Simulation summary

Task: estimate the r2SCAN+SOC result for tetragonal Si3Ge2Sn(100) [I-4m2, tetragonal] (film thickness: 4.0 Å, termination: H) (remark: doubtful: it includes the strain energy of another functional's geometry).
Answer: surface energy γ relative to the bulk crystal and gas-phase H2 0.231 J/m2